Simulation summary

Al2MgGeN4 [Pmn21], carriers: electrons / PBEsol, with the gap widened to HSE06's / electronic dielectric constant with a scissor shift to the HSE06 band gap: 4.2 / static dielectric constant ε0 with a scissor correction to the HSE06 gap: 8.3
SnCd2SiP4 [I-4] / PBEsol, with the gap widened to HSE06's / electronic dielectric constant with a scissor shift to the HSE06 band gap: 9.7 / static dielectric constant ε0 with a scissor correction to the HSE06 gap: 12.5
LaTlSe2 [R-3m], carriers: holes / PBEsol, with the gap widened to HSE06's / electronic dielectric constant with a scissor shift to the HSE06 band gap: 7.2 / static dielectric constant ε0 with a scissor correction to the HSE06 gap: 22.4